Within r²SCAN, ZnAl (Cm, no. 8) is found to have a cell volume V (Z = 6) of 183.7 Å³ and a volume per atom of 15.31 Å³. Within GFN1-xTB (tight binding), simple cubic Sn is found to have a cell volume V (1 atom) of 24.38 Å³.